First-principles data

r²SCAN+rVV10 gives cubic PbY₃C (Pm3̄m, No. 221) a volume of the conventional unit cell of 117.0 Å³ and a number of formula units Z of 1.
HSE06 gives BaSrScNbO6 (R3) a volume of the conventional unit cell (hexagonal axes, Z = 3) of 404.4 Å³.
r²SCAN+U+rVV10 predicts that monoclinic Co₂ClF₃ (C2/m, No. 12) has a volume of the conventional unit cell (Z = 4) of 371.0 Å³ and a volume per atom of 15.46 Å³.
r²SCAN+rVV10 gives RbK2ScV2O8 (P-3m1) a volume of the conventional unit cell (Z = 1) of 213.4 Å³ and a volume per atom of 15.24 Å³.
r2SCAN gives monoclinic PtMgBi₂O₆ (P2₁/c, No. 14) a volume of the conventional unit cell of 251.6 Å³ and a number of formula units Z of 2.
r2SCAN gives cubic SrTiF₆ (strontium fluorotitanate) (Fm3̄m, No. 225) a volume of the conventional unit cell (32 atoms) of 629.8 Å³.
r2SCAN gives monoclinic Si₄GeSn₃ (P2, No. 3) a volume of the conventional unit cell (8 atoms) of 204.2 Å³.
r2SCAN gives Hf3Ni2Pt2As4 (Pm) a volume of the conventional unit cell of 186.8 Å³ and a number of atoms in the cell of 11.
r2SCAN gives orthorhombic VTi₂C₃ (Pnma, No. 62) a volume of the conventional unit cell (24 atoms) of 232.6 Å³.
r2SCAN gives rhombohedral Ti₅C₄O (R3̄m, No. 166) a volume of the conventional unit cell (hexagonal axes, 30 atoms) of 303.2 Å³.
PET-MAD-S 1.6 (machine-learned potential) gives rhombohedral Pb₂TeS (R3̄m, No. 166) a volume of the conventional unit cell (hexagonal axes) of 369.3 Å³ and a number of formula units Z of 3.
MS-B86bl gives tetragonal CoTi₂ (I4/mcm, No. 140) a volume of the conventional unit cell of 177.9 Å³ and a number of formula units Z of 4.
HSEsol gives delafossite copper(I) gallium oxide (R3̄m, No. 166) a volume of the conventional unit cell (hexagonal axes, 12 atoms) of 128.0 Å³.
r²SCAN+rVV10 gives triclinic Ag₂BaGeTeSe₃ (P1, No. 1) a volume of the conventional unit cell of 221.4 Å³ and a number of atoms in the cell of 8.
r²SCAN+rVV10 gives triclinic C₁₃H₁₀N₂O₃ (P1̄, No. 2) a volume of the conventional unit cell of 527.5 Å³ and a number of formula units Z of 2.
LDA gives 6H-lead diiodide a volume of the conventional unit cell of 351.6 Å³, a number of formula units Z of 3 and a volume per atom of 39.06 Å³.
PBEsol gives monoclinic Ru₂AlTi (C2/m, No. 12) a volume of the conventional unit cell (8 atoms) of 109.0 Å³ and a volume per atom of 13.62 Å³.
r2SCAN gives orthorhombic Li₄CaP₂ (Cmmm, No. 65) (remark: doubtful: two programs disagree under PBEsol) a volume of the conventional unit cell of 251.6 Å³, a number of formula units Z of 2 and a volume per atom of 17.97 Å³.
PBE+U predicts that tetragonal MnLaCsO₄ (P4/nmm, No. 129) has a volume of the conventional unit cell of 229.0 Å³ and a number of atoms in the cell of 14.
PET-OMAD-S (machine-learned potential) predicts that trigonal Hg₄Mg₂STe₅ (P3m1, No. 156) has a volume of the conventional unit cell of 389.8 Å³, a number of formula units Z of 1 and a volume per atom of 32.48 Å³.
r2SCAN predicts that trigonal Sc₆Bi₂N₃S₂ (P3̄m1, No. 164) has a volume of the conventional unit cell (Z = 1) of 225.8 Å³.
r²SCAN+rVV10 gives monoclinic AmCl₃·6H₂O (P2/c, No. 13) a volume of the conventional unit cell of 487.5 Å³, a number of formula units Z of 2 and a volume per atom of 11.08 Å³.
r2SCAN gives tetragonal IrLa₅S₄ (I4/m, No. 87) a volume of the conventional unit cell of 524.2 Å³, a number of formula units Z of 2 and a volume per atom of 26.21 Å³.
r2SCAN predicts that cubic Pt₂Cd₂O₇ (Fd3̄m, No. 227) has a volume of the conventional unit cell (88 atoms) of 1035 Å³.
SevenNet-l3i5 (machine-learned potential) gives hexagonal NbZrAs₂ (P6₃mc, No. 186) a volume of the conventional unit cell of 154.4 Å³ and a number of formula units Z of 2.
BLYP+D3 gives LiC2S2 (C2/m) a volume of the conventional unit cell of 366.5 Å³, a number of formula units Z of 4 and a volume per atom of 18.33 Å³.
revPBE predicts that TaHfC2 (P4/mmm) has a volume of the conventional unit cell (4 atoms) of 47.95 Å³.
PET-OMat-S (machine-learned potential) gives trigonal In₆P₃AsSb₂ (P3m1, No. 156) a volume of the conventional unit cell of 362.5 Å³ and a number of atoms in the cell of 12.
PET-OMAD-S (machine-learned potential) predicts that cubic AgCu₇ (Fm3̄m, No. 225) has a volume of the conventional unit cell (32 atoms) of 386.1 Å³.
r²SCAN+D3(BJ) gives trigonal AlAsGeSe (P3m1, No. 156) a volume of the conventional unit cell of 98.19 Å³ and a number of atoms in the cell of 4.
SevenNet-0 (machine-learned potential) gives orthorhombic Zr₂BaCaO₆ (Amm2, No. 38) a volume of the conventional unit cell of 297.1 Å³ and a number of formula units Z of 2.
r2SCAN gives NpMn2Ge2 (I4/mmm) a volume of the conventional unit cell (10 atoms) of 184.7 Å³.